compound  symmetry  functional  energy relative to the competing phase assemblage in the random-phase approximation [meV/atom]
CaC2  Cmcm  the RPA on the rivals' mixture (on r2SCAN's orbitals)  203